First-principles data

ordered Ba0.5Ca0.5Si (Amm2, no. 38); r2SCAN meta-GGA; absolute value of eQV_zz/h at the calcium nucleus 1.99 MHz; position of the highest-frequency peak in the calcium NQR spectrum 0.417 MHz